DFT results

| Compound | Symmetry | Functional | Result |
|---|---|---|---|
| Fe8V4Tb | I4/mmm | r²SCAN | electrons per atom (filled shells, Tb 5d) 2.5; band centre from the Fermi level (filled shells, Tb 5d) -2.39 eV; electrons per atom (filled shells, V 3d) 3.9; band centre from the Fermi level (filled shells, V 3d) -2.11 eV; electrons per atom (filled shells, Fe 3d) 6.8; band centre from the Fermi level (filled shells, Fe 3d) -2.63 eV |
| InPt2Pu2 | P4/mbm | r²SCAN | electrons per atom (filled shells, Pu 6d) 2.3; band centre from the Fermi level (filled shells, Pu 6d) -3.20 eV; electrons per atom (filled shells, Pu 5f) 5.3; band centre from the Fermi level (filled shells, Pu 5f) -1.05 eV; electrons per atom (filled shells, Pt 5d) 8.9; band centre from the Fermi level (filled shells, Pt 5d) -3.60 eV |